{"formula": "In4Al2Sb3As3", "sg": "P-4m2", "xc": "PBEsol", "volume of the unit cell (12 atoms) [Å³]": 353.7}
{"formula": "lithium barium aluminum fluoride LiBaAlF₆", "sg": "P3̄1c", "xc": "r²SCAN", "unit cell volume (Z = 2) [Å³]": 251.3}
{"formula": "Y2CSe", "sg": "P63/mmc", "xc": "r²SCAN", "conventional cell volume [Å³]": 162.7, "number of formula units Z": 2}
{"formula": "cadmium diarsenide", "sg": "I4₁22", "xc": "PET-MAD-S 1.6 (machine-learned potential)", "cell volume [Å³]": 306.8, "number of formula units Z": 4}
{"formula": "ScSi3N5", "sg": "Pnma", "xc": "r²SCAN", "unit cell volume [Å³]": 418.7, "number of formula units Z": 4}
{"formula": "tungsten molybdenum chromium nitride W₂MoCrN₄", "sg": "P3̄m1", "xc": "MACE-MPA-0 (machine-learned potential)", "unit cell volume [Å³]": 77.45, "number of atoms in the cell": 8}
{"formula": "beryllium zinc sulfide BeZn₃S₄", "sg": "P4̄3m", "xc": "PET-OMat-S (machine-learned potential)", "unit cell volume (8 atoms) [Å³]": 149.1}
{"formula": "intermetallic TiNbMoAl", "sg": "P4mm", "xc": "vdW-DF3-opt1", "cell volume V (Z = 1) [Å³]": 64.46}
{"formula": "Be₄SO₃", "sg": "Amm2", "xc": "optB86b-vdW", "cell volume (16 atoms) [Å³]": 144.0}
{"formula": "Cd₂Ge₂AsP₃", "sg": "C2", "xc": "r²SCAN", "volume of the unit cell (16 atoms) [Å³]": 369.8}
{"formula": "potassium sodium copper oxide KNa₂CuO₂", "sg": "I4mm", "xc": "PBEsol+D4", "unit cell volume [Å³]": 198.5, "number of formula units Z": 2}
{"formula": "Pd₂Pt₂SiGe₃", "sg": "Pm", "xc": "PBEsol", "unit cell volume [Å³]": 125.7, "number of atoms in the cell": 8}